First-principles data

Compound; Symmetry; Method; Result
Ca2PdAs; P21/m; r2SCAN; "Vzz(As) -5.41 ×10²¹ V/m²; asymmetry parameter of the electric field gradient at As 0.10; magnitude of CQ(As) 40.7 MHz; maximum arsenic nuclear quadrupole resonance (NQR) frequency 20.4 MHz"
InAuZn2S4; No. 121; r2SCAN; "Vzz(Zn) 1.41 ×10²¹ V/m²; asymmetry parameter of the electric field gradient at Zn 0.00; magnitude of CQ(Zn) 4.16 MHz; maximum zinc nuclear quadrupole resonance (NQR) frequency 1.25 MHz; Vzz(In) -5.91 ×10²¹ V/m²; asymmetry parameter of the electric field gradient at In 0.00"
CuVF6; P-1; r2SCAN; "Vzz(Cu) -20.1 ×10²¹ V/m²; asymmetry parameter of the electric field gradient at Cu 0.12; magnitude of CQ(Cu) 107 MHz; maximum copper nuclear quadrupole resonance (NQR) frequency 53.5 MHz; Vzz(V) 4.43 ×10²¹ V/m²; asymmetry parameter of the electric field gradient at V 0.35"
V4GdEu3O16; No. 21; r2SCAN; "Vzz(Gd) 5.38 ×10²¹ V/m²; asymmetry parameter of the electric field gradient at Gd 0.29; magnitude of CQ(Gd) 165 MHz; maximum gadolinium nuclear quadrupole resonance (NQR) frequency 83.7 MHz"
Ag2SiP2; I-42d; r2SCAN; "Vzz(Ag) 14.4 ×10²¹ V/m²; asymmetry parameter of the electric field gradient at Ag 0.03; Vzz(Si) 1.91 ×10²¹ V/m²; asymmetry parameter of the electric field gradient at Si 0.00; Vzz(P) -2.91 ×10²¹ V/m²; asymmetry parameter of the electric field gradient at P 0.96"
CsRhHF6; No. 2; r2SCAN; "Vzz(H) 0.84 ×10²¹ V/m²; asymmetry parameter of the electric field gradient at H 0.32; magnitude of CQ(H) 0.058 MHz; maximum hydrogen nuclear quadrupole resonance (NQR) frequency 0.048 MHz"
Ga3AuSr2; No. 187; r2SCAN; "Vzz(Sr) -2.01 ×10²¹ V/m²; asymmetry parameter of the electric field gradient at Sr 0.00; magnitude of CQ(Sr) 14.8 MHz; maximum strontium nuclear quadrupole resonance (NQR) frequency 2.47 MHz"
C10H15As5Cu2FeI2; No. 2; r2SCAN+rVV10; "Vzz(Fe) 4.08 ×10²¹ V/m²; asymmetry parameter of the electric field gradient at Fe 0.04"